Calculated properties

compound & symmetry & method & result \\
\hline
Pb2SnZr3O9 & P4/mmm & SevenNet-l3i5 (machine-learned potential) & cell volume (Z = 1) 223.1 Å³ \\
Al$_2$LaPt$_2$Zn & P-3m1 & SevenNet-l3i5 (machine-learned potential) & unit cell volume 114.3 Å³; number of atoms in the cell 6 \\
Al$_3$N$_8$V$_3$ & R-3m & PET-MAD-S 1.6+D3(BJ) (machine-learned potential) & conventional cell volume (hexagonal axes, 42 atoms) 400.9 Å³; volume per atom 9.546 Å³ \\
Ga$_2$PdSc$_3$ & P4/mmm & OFR2 & unit cell volume 108.3 Å³; number of formula units Z 1 \\
B2AsSb & R3m & PET-OMat-S (machine-learned potential) & unit cell volume (hexagonal axes) 194.6 Å³; number of formula units Z 3 \\
ordered Ga$_{0.5}$Sc$_{0.5}$N & C2/m & BEEF-vdW & volume of the unit cell 260.6 Å³; number of atoms in the cell 24; volume per atom 10.86 Å³ \\
Heusler Co2MnGa & Fm-3m & MACE-MPA-0 (machine-learned potential) & cell volume (Z = 4) 189.4 Å³ \\
Co$_2$N$_3$W & Imm2 & r²SCAN & cell volume (12 atoms) 135.8 Å³ \\
Al$_2$NY$_6$ & Fm-3m & SevenNet-l3i5 (machine-learned potential) & unit-cell volume (Z = 4) 873.6 Å³ \\
Lu$_3$Mg$_2$Y & C2 & PET-MAD-S 1.6 (machine-learned potential) & cell volume V 328.5 Å³; number of atoms in the cell 12 \\
In5GaP6 & C2 & r²SCAN & cell volume (24 atoms) 594.2 Å³ \\
CdTi & P4/nmm & PBE & conventional cell volume (Z = 2) 76.69 Å³ \\